crystal  symmetry  method  result
Cu3As (copper(I) arsenide)  P63cm, No. 185  DFT (r2SCAN)  conventional cell volume 319.7 Å³; number of formula units Z 6; volume per atom 13.32 Å³
CaZnO2  Pnma  r²SCAN+rVV10  unit cell volume (Z = 4) 187.7 Å³; volume per atom 11.73 Å³
In4BSb5  R3m, No. 160  SCAN+rVV10  unit cell volume (hexagonal axes) 933.8 Å³; number of atoms in the cell 30
BaLaY4O8  Pmn21, No. 31  DFT-PBEsol  volume of the unit cell 411.3 Å³; number of atoms in the cell 28
CaSrHf2O6  Amm2, No. 38  DFT (r2SCAN)  conventional cell volume 278.2 Å³; number of formula units Z 2
Cu9S8  Fm-3m, No. 225  DFT (r2SCAN)  unit cell volume 1125 Å³; number of atoms in the cell 68
cubic strontium zirconium trioxide  Pm-3m, No. 221  rSCAN  cell volume V 71.19 Å³; number of formula units Z 1; volume per atom 14.24 Å³
Cu2TiAl  Fm-3m, No. 225  DFT (r2SCAN)  cell volume V 213.9 Å³; number of atoms in the cell 16; volume per atom 13.37 Å³
SrHgS2  R-3m, No. 166  DFT (r2SCAN)  unit cell volume (hexagonal axes) 406.7 Å³; number of atoms in the cell 12
Ga2O3 (gallium sesquioxide)  R3m, No. 160  AM05  cell volume (hexagonal axes) 157.0 Å³; number of atoms in the cell 15
TaMoSSe3  P3m1, No. 156  rVV10  unit cell volume 128.5 Å³; number of formula units Z 1
Hf3V2Ga6  Pmmn, No. 59  DFT (r2SCAN)  volume of the conventional unit cell 367.4 Å³; number of formula units Z 2; volume per atom 16.70 Å³
Ir3Pt  Pm-3m, No. 221  DFT-PBE  unit cell volume (4 atoms) 59.10 Å³; volume per atom 14.78 Å³
AlB2-type tantalum diboride  P6/mmm, No. 191  PET-OMAD-S (machine-learned potential)  volume of the conventional unit cell 27.10 Å³; number of atoms in the cell 3
CsNaAu2F8  Imm2, No. 44  DFT-PBEsol  unit-cell volume 416.2 Å³; number of atoms in the cell 24
RbMgTeI  P3m1  mBEEF  volume of the conventional unit cell (Z = 1) 164.1 Å³
Ga5P3As2  R3m, No. 160  SevenNet-l3i5 (machine-learned potential)  cell volume V (hexagonal axes) 656.0 Å³; number of formula units Z 3
NiNb2O6 (nickel(II) niobate)  P42/mnm, No. 136  CHGNet 0.3.0 (machine-learned potential)  unit cell volume (18 atoms) 213.2 Å³
AlPS4 (aluminium thiophosphate)  I222, No. 23  rev-vdW-DF2  volume of the unit cell 291.1 Å³; number of formula units Z 2
Ga5Al3As8  Cm, No. 8  DFT-PBEsol  cell volume V 735.9 Å³; number of atoms in the cell 32
zinc-blende indium monophosphide  F-43m, No. 216  DFT (r2SCAN)  volume of the conventional unit cell (8 atoms) 205.9 Å³
Fr2LuAgI3Br3  Fmm2  OFR2  volume of the conventional unit cell (40 atoms) 1506 Å³
Mn6ZnSi4  R-3m, No. 166  DFT-PBE  cell volume (hexagonal axes) 410.5 Å³; number of formula units Z 3
ZnSnO2  P4mm, No. 99  DFT (LDA)  conventional cell volume 62.37 Å³; number of atoms in the cell 4
Nb2MoO8  P1  DFT-PBEsol  volume of the conventional unit cell 153.4 Å³; number of formula units Z 1
ZrMoTe2S2  P3m1, No. 156  DFT (r2SCAN)  unit-cell volume 156.0 Å³; number of formula units Z 1
Cd2SSe  P3m1, No. 156  DFT (LDA)  volume of the conventional unit cell 102.8 Å³; number of atoms in the cell 4
Hf2TiS6  P-3m1, No. 164  vdW-DF-cx  cell volume 185.7 Å³; number of formula units Z 1; volume per atom 20.64 Å³
BaSc2Mg  Fm-3m, No. 225  PET-OMat-S (machine-learned potential)  cell volume V 477.3 Å³; number of formula units Z 4; volume per atom 29.83 Å³
AgAl5  C2/m, No. 12  DFT-PBE  unit-cell volume (Z = 2) 200.7 Å³
Ag10CuAu3  Pm  EAM (force field)  unit cell volume (14 atoms) 233.7 Å³
SnGe7  I-42m, No. 121  HISS  unit cell volume 310.7 Å³; number of formula units Z 2; volume per atom 19.42 Å³